When HgCu₂SiTe₃S (space group Cm) is calculated with r2SCAN+rVV10, the vibrational entropy S_vib at T = 50 K is 59.2 J/(mol K), the vibrational entropy S_vib at T = 100 K is 135.2 J/(mol K), the vibrational entropy S_vib at T = 200 K is 244.0 J/(mol K), the vibrational entropy S_vib at T = 298 K is 316.8 J/(mol K), the vibrational entropy S_vib at T = 600 K is 451.2 J/(mol K) and the vibrational entropy S_vib at T = 1000 K is 552.0 J/(mol K).
When Ru₂HfSi₂ (space group I4/mmm) is calculated with PBEsol+DMFT, the Sommerfeld coefficient γ is 3.765 mJ/(mol K²).
When CuRh₂Y₂ (space group C2/c) is calculated with r2SCAN meta-GGA, the E_above_hull is 53 meV/atom, the cohesive energy is 5.26 eV per atom, the electronic DOS g(E_F) is 0.45 per eV per atom, the bare electronic specific heat coefficient γ is 5.30 mJ/(mol K²) and the density is 7.74 g/cm3.
We ran PBEsol+DMFT on a sheet of Ti2SiAsTe2 (space group P-4m2) (1 layer) and found that its Sommerfeld coefficient γ is 5.784 mJ/(mol K²).
We ran r2SCAN meta-GGA on BiAg₈Ca₃ (space group R3m) and found that its E_above_hull is 88 meV/atom, its cohesive energy is 2.88 eV per atom, its electronic DOS g(E_F) is 0.45 per eV per atom, its bare electronic specific heat coefficient γ is 12.6 mJ/(mol K²), its density is 7.59 g/cm3 and its spin-orbit-corrected formation energy per atom is -0.251 eV per atom.
When WCr2 (space group Fd-3m) is calculated with r2SCAN meta-GGA, the E_above_hull is 268 meV/atom, the cohesive energy is 4.71 eV per atom, the electronic DOS g(E_F) is 1.34 per eV per atom, the bare electronic specific heat coefficient γ is 9.48 mJ/(mol K²), the density is 12.35 g/cm3 and the spin-orbit-corrected formation energy per atom is 0.265 eV per atom.
When Ga₂ZnSeS₃ (space group P1) is calculated with r2SCAN meta-GGA, the vibrational entropy S_vib at T = 50 K is 21.7 J/(mol K), the vibrational entropy S_vib at T = 100 K is 67.2 J/(mol K), the vibrational entropy S_vib at T = 200 K is 149.1 J/(mol K), the vibrational entropy S_vib at T = 298 K is 208.6 J/(mol K), the vibrational entropy S_vib at T = 600 K is 324.1 J/(mol K) and the vibrational entropy S_vib at T = 1000 K is 412.3 J/(mol K).
We ran PBEsol+DMFT on C54 TiGe2 (space group Fddd) (-2% biaxial strain in the (100) plane) and found that its Sommerfeld coefficient γ is 2.514 mJ/(mol K²).
We ran r2SCAN+rVV10 on SnY₅Te₄ (space group I4/m) and found that its E_above_hull is 4 meV/atom, its cohesive energy is 5.00 eV per atom, its electronic DOS g(E_F) is 0.44 per eV per atom, its bare electronic specific heat coefficient γ is 10.4 mJ/(mol K²), its density is 6.10 g/cm3 and its spin-orbit-corrected formation energy per atom is -1.477 eV per atom.
We ran r2SCAN meta-GGA on Ga₂AgLa₆ (space group Immm) and found that its E_above_hull is 49 meV/atom, its cohesive energy is 3.92 eV per atom, its electronic DOS g(E_F) is 0.91 per eV per atom, its bare electronic specific heat coefficient γ is 19.26 mJ/(mol K²) and its density is 6.30 g/cm3.
We ran r2SCAN, harmonic on AlZr₂N MAX phase (element: Al) and found that its ω_upper/ω_lower of the lowest phonon gap (r2SCAN, 1 if none) is 1.26, its r2SCAN-calculated energy of zero-point motion is 50.7 meV/atom, its S_vib(298 K, r2SCAN) is 94.0 J/(mol K), its aluminum phonon band centre ω_av (r2SCAN) is 214 cm^-1, its ⟨F⟩_Al (r²SCAN) is 85 N/m and its r2SCAN rms vibrational amplitude of Al per Cartesian direction at 0 K is 0.0586 Å.
When Bi₂In₂Sc₅ (space group Cmce) is calculated with r2SCAN+rVV10, the E_above_hull is 0.0 meV/atom, the cohesive energy is 4.18 eV per atom, the electronic DOS g(E_F) is 0.55 per eV per atom, the bare electronic specific heat coefficient γ is 11.61 mJ/(mol K²), the density is 6.55 g/cm3 and the spin-orbit-corrected formation energy per atom is -0.671 eV per atom.
When VNiPt (space group Imm2) is calculated with r2SCAN meta-GGA, the E_above_hull is 27 meV/atom, the cohesive energy is 5.45 eV per atom, the electronic DOS g(E_F) is 0.77 per eV per atom, the bare electronic specific heat coefficient γ is 5.46 mJ/(mol K²), the density is 13.15 g/cm3 and the spin-orbit-corrected formation energy per atom is -0.450 eV per atom.
We ran PBEsol+DMFT on a (101̄0) slab of ZnV₂N (space group P6₃/mmc) (5.0 Å film) and found that its Sommerfeld coefficient γ is 10.208 mJ/(mol K²).
We ran r2SCAN meta-GGA on ZnPdDy (space group P6̄2m) and found that its E_above_hull is 12 meV/atom, its electronic DOS g(E_F) is 0.69 per eV per atom, its bare electronic specific heat coefficient γ is 4.86 mJ/(mol K²) and its density is 9.60 g/cm3.
When Cu₅Si₂Se₇ (space group C2) is calculated with r2SCAN meta-GGA, the E_above_hull is 1 meV/atom, the cohesive energy is 3.69 eV per atom, the electronic DOS g(E_F) is 0.46 per eV per atom, the bare electronic specific heat coefficient γ is 15.1 mJ/(mol K²) and the density is 5.34 g/cm3.
When a-IGO (In:Ga = 64:36) is calculated with r2SCAN+rVV10 (remark: a learned potential made the glass), the vibrational entropy at 300 K is 2.57 k_B per atom and the zero-point energy per atom is 63.8 meV/atom.
When RuFe₂CrTa₂ (space group C2/m) is calculated with PBEsol+DMFT, the Sommerfeld coefficient γ is 23.826 mJ/(mol K²).
We ran PBEsol+DMFT on CuAl2-type NiTa₂ (space group I4/mcm) and found that its Sommerfeld coefficient γ is 7.839 mJ/(mol K²).
When a-Se-Te-Ge (18 at.% Te and 15 at.% Ge, balance Se) is calculated with r2SCAN+rVV10 (remark: a learned potential made the glass), the vibrational entropy at 300 K is 5.26 k_B per atom and the zero-point energy per atom is 24.8 meV/atom.
We ran PBEsol+DMFT on Cu₂PtCo (space group C2/m) and found that its Sommerfeld coefficient γ is 74.56 mJ/(mol K²).
When Cr3Pd (space group Pm-3n) is calculated with PBEsol+DMFT, the Sommerfeld coefficient γ is 20.884 mJ/(mol K²).
We ran r2SCAN meta-GGA on HfLa₂O₅ (space group Cmcm) and found that its vibrational entropy S_vib at T = 50 K is 16.0 J/(mol K), its vibrational entropy S_vib at T = 100 K is 54.4 J/(mol K), its vibrational entropy S_vib at T = 200 K is 130.4 J/(mol K), its vibrational entropy S_vib at T = 298 K is 191.2 J/(mol K), its vibrational entropy S_vib at T = 600 K is 316.8 J/(mol K) and its vibrational entropy S_vib at T = 1000 K is 415.2 J/(mol K).
When Zn₂IrNi₅ (space group P1̄) is calculated with r2SCAN meta-GGA, the E_above_hull is 41 meV/atom, the cohesive energy is 4.26 eV per atom, the electronic DOS g(E_F) is 0.74 per eV per atom, the bare electronic specific heat coefficient γ is 13.92 mJ/(mol K²), the density is 11.01 g/cm3 and the spin-orbit-corrected formation energy per atom is -0.092 eV per atom.
When Ga₂InMg₆ (space group Immm) is calculated with r2SCAN meta-GGA, the E_above_hull is 40 meV/atom, the cohesive energy is 2.15 eV per atom, the electronic DOS g(E_F) is 0.35 per eV per atom, the bare electronic specific heat coefficient γ is 7.56 mJ/(mol K²) and the density is 3.45 g/cm3.
When AlZnAgCu (space group P4mm) is calculated with r2SCAN meta-GGA, the E_above_hull is 50 meV/atom, the cohesive energy is 3.05 eV per atom, the electronic DOS g(E_F) is 0.19 per eV per atom, the bare electronic specific heat coefficient γ is 1.80 mJ/(mol K²) and the density is 7.70 g/cm3.
We ran PBEsol+DMFT on TiVTaS6 (space group P3m1) and found that its Sommerfeld coefficient γ is 23.895 mJ/(mol K²).
We ran r2SCAN+rVV10 on Cs3SbO3 (space group P213) and found that its constant-volume heat capacity (Cv, 50 K) is 77.7 J/(mol K), its constant-volume heat capacity (Cv, 100 K) is 114.8 J/(mol K), its constant-volume heat capacity (Cv, 200 K) is 143.5 J/(mol K), its constant-volume heat capacity (Cv, 298 K) is 156.1 J/(mol K), its constant-volume heat capacity (Cv, 600 K) is 168.7 J/(mol K) and its constant-volume heat capacity (Cv, 1000 K) is 172.2 J/(mol K).
We ran r2SCAN meta-GGA on BaMg(CO3)2 (space group R-3c) and found that its constant-volume heat capacity (Cv, 50 K) is 39 J/(mol K), its constant-volume heat capacity (Cv, 100 K) is 82 J/(mol K), its constant-volume heat capacity (Cv, 200 K) is 130 J/(mol K), its constant-volume heat capacity (Cv, 298 K) is 158 J/(mol K), its constant-volume heat capacity (Cv, 600 K) is 206 J/(mol K) and its constant-volume heat capacity (Cv, 1000 K) is 230 J/(mol K).
We ran r2SCAN meta-GGA on Mg3Pd2Ga3 (space group Cmcm) and found that its E_above_hull is 31 meV/atom, its cohesive energy is 3.20 eV per atom, its electronic DOS g(E_F) is 0.32 per eV per atom, its bare electronic specific heat coefficient γ is 6.08 mJ/(mol K²) and its density is 5.78 g/cm3.
We ran r2SCAN+U+rVV10 on MoO(PO4) (space group P4/n) and found that its vibrational entropy S_vib at T = 50 K is 4.9 J/(mol K), its vibrational entropy S_vib at T = 100 K is 22.4 J/(mol K), its vibrational entropy S_vib at T = 200 K is 67.2 J/(mol K), its vibrational entropy S_vib at T = 298 K is 107.1 J/(mol K), its vibrational entropy S_vib at T = 600 K is 200.2 J/(mol K) and its vibrational entropy S_vib at T = 1000 K is 280.7 J/(mol K).
When Pt₆La₂BSb (space group Cm) is calculated with r2SCAN meta-GGA, the E_above_hull is 70 meV/atom, the cohesive energy is 5.98 eV per atom, the electronic DOS g(E_F) is 0.40 per eV per atom, the bare electronic specific heat coefficient γ is 9.5 mJ/(mol K²), the density is 13.29 g/cm3 and the spin-orbit-corrected formation energy per atom is -0.866 eV per atom.